1. amorphous Ta-Si-Mg-O-N (cation ratio Ta:Si:Mg = 45:37:18, N/(N+O) = 0.26): r2SCAN (remark: a learned potential made the glass) calculated bandgap energy with band tails included 2.820 eV
2. amorphous SnO2: HSE06 (remark: a learned potential made the glass) calculated energy gap including localized tail states 2.31 eV